First-principles data

At the PET-OMat-S (machine-learned potential) level, Zr$_3$Pd$_5$ [P4/mmm, #123] shows a volume of 17.8 Å³/atom.
According to DFT (r2SCAN), SrIn$_2$RuO$_6$ [R3, #146] has a volume of 12.5 Å³/atom.